Computed values

## AuTe2Cl in Cmcm, (001) surface, ending in Te over AuCl
r2SCAN+rVV10 results
work function Φ: 5.56 eV

## MgZrZnIn in Pmmm, (100) surface, ending in MgZr over ZnIn
r2SCAN results
work function Φ: 4.06 eV

## TaW3Ir4Pt4 in C2/m, (10-1) surface
r2SCAN results
work function Φ: 5.18 eV

## Ta3Mo5 in Immm, (011) surface, ending in Ta over Mo, Mo, Ta, Mo and Ta
r2SCAN results
work function Φ: 4.19 eV

## Sc7AsS5 in Cmcm, (001) surface, ending in S over Sc and S
r2SCAN results
work function Φ: 4.21 eV

## Ag3BiCd2O6 in C2/m, (110) surface, ending in Ag over O
r2SCAN results
work function Φ: 4.61 eV

## cubic IrRhZnAl in F-43m, no. 216, (110) surface, d_slab = 10.5 Å
r2SCAN+SOC results
work function Φ: 4.85 eV

## rhombohedral Cs8NaAu6 in R-3, no. 148, (0001) surface
r2SCAN results
work function Φ: 1.50 eV

## Ti3Co5B2 in P4/mbm, (100) surface, ending in B over Co
r2SCAN results
work function Φ: 4.75 eV

## tetragonal NpPd8 in I4/mmm, no. 139, (211) surface
r2SCAN results
work function Φ: 4.35 eV

## Ag8Au3 in C2/m, (31-2) surface
r2SCAN results
work function Φ: 4.58 eV

## PbNb3S6 in P63/mcm, (0001) surface, ending in half a plane of Pb over 3 S
r2SCAN results
work function Φ: 3.86 eV

## trigonal Sb2Te in P-3m1, no. 164, (10-13) surface
r2SCAN+rVV10 results
work function Φ: 4.33 eV

## orthorhombic LaRhGe2 in Cmcm, no. 63, (131) surface, outermost layer Rh, subsurface Ge
r2SCAN results
work function Φ: 3.76 eV

## triclinic SrAg2BiF8 in P-1, no. 2, (12-2) surface, outermost layer SrAg2BiF8, subsurface SrAg2BiF8
r2SCAN results
work function Φ: 5.89 eV

## tetragonal CaCo2P2 in I4/mmm, no. 139, (001) surface, outermost layer Ca, subsurface P
r2SCAN results
work function Φ: 2.82 eV